First-principles data

Sn(100)/α-In2Se3 monolayer (octahedral In down) contact by r2SCAN+rVV10 with HSE06 band edges (remark: this method failed a lab check: a barrier's change between two contacts, against spectra) -> electron barrier height -0.45 eV, hole barrier height 1.988 eV
SrGe/Si(100) interface by r2SCAN with HSE06 band edges -> electron barrier height 0.287 eV, hole barrier height 0.832 eV
Au5Sn/CdSe(0001) interface by r2SCAN with HSE06 band edges (remark: this method failed its lab check) -> electron barrier height 0.12 eV, hole barrier height 1.30 eV
NbB2/InP(110) interface by r2SCAN with HSE06 band edges (remark: this method failed a lab check: a barrier's change between two contacts on one III–V crystal; this method failed a lab check: a barrier's change between two nitrides or other such compounds on Si or Ge) -> electron barrier height 0.306 eV, hole barrier height 1.03 eV
Ti2AlC on InAlP2(110) by r2SCAN with HSE06 band edges (remark: this method failed a lab check: a barrier's change between two contacts on one III–V crystal; this method failed a lab check: a barrier's change between two nitrides or other such compounds on Si or Ge) -> electron barrier height 0.936 eV, hole barrier height 1.30 eV
YRh5/ZnO(0001) interface by r2SCAN with HSE06 band edges (remark: this method failed its lab check) -> electron barrier height -0.56 eV, hole barrier height 3.06 eV
P6/mmm TaB2(10-11) on Fddd RuGa2(111), fit 2 by r2SCAN+rVV10 with HSE06 band edges (remark: this method failed a lab check: a barrier's change between two metals on one substrate) -> electron barrier height 0.888 eV, hole barrier height -0.299 eV
interface between a-P2Si2O9 and 4H-SiC by r2SCAN with hybrid band edges (remark: a learned potential made the glass; this method failed a lab check: barrier for electrons) -> CBM of P2Si2O9 relative to 4H-SiC 4.145 eV
Td-MoTe2/WSSe monolayer (Se side down) contact by r2SCAN+rVV10 with HSE06 band edges (remark: this method failed a lab check: a barrier's change between two contacts, against spectra) -> electron barrier height 1.372 eV, hole barrier height 0.558 eV
W2C(111)/Ca3SnO(110) interface by r2SCAN+rVV10 with HSE06 band edges (remark: this method failed a lab check: a barrier's change between two metals on one substrate) -> electron barrier height 0.53 eV, hole barrier height -0.29 eV
Ti5Si3 on Si(111) by r2SCAN with HSE06 band edges (remark: this method failed its lab check) -> electron barrier height 0.32 eV, hole barrier height 0.80 eV
ScB2/SiGe(100) interface by r2SCAN with HSE06 band edges (remark: this method failed its lab check) -> electron barrier height 0.37 eV, hole barrier height 0.66 eV